DFT results

formula & system & functional & remark & standard deviation over sites of the +1/0 transition level above the valence band edge [eV] & standard deviation over sites of the 0/-1 transition level above the valence band edge [eV] & standard deviation over sites of the +1/-1 transition level above the valence band edge [eV] \\
\hline
amorphous La2O3 & Sn on La's site & HSE06 & this method failed its lab check; a learned potential made the glass & 0.37 & 0.29 & 0.30 \\